Calculated properties

Ca4Au5Ge3 (#8)
functional: r2SCAN
formation energy: -0.78 eV per atom

Sr3Rh2Ge7 (#65)
functional: r2SCAN
volume: 21.5 Å³ per atom

TaN(10-10) (P-62m) contact to hexagonal Si3N4(10-10)
functional: r2SCAN+rVV10 with HSE06 band edges
remark: this method failed a lab check: a barrier's change between two metals on one substrate
electron barrier: 2.77 eV
hole barrier: 3.02 eV

Li2MnGeBr6 (R3)
functional: r2SCAN+U+rVV10
field gradient Vzz (Mn): 0.185 ×10²¹ V/m²
field gradient's asymmetry (Mn): 0.01
quadrupole coupling size (Mn): 1.48 MHz
highest NQR line (Mn): 0.444 MHz
field gradient Vzz (Ge): 0.26 ×10²¹ V/m²
field gradient's asymmetry (Ge): 0.15